Simulation summary

intermetallic ScZrAl2 [Pmmm, orthorhombic] | DFT (r2SCAN) | conventional cell volume: 77.12 Å³ | number of atoms in the cell: 4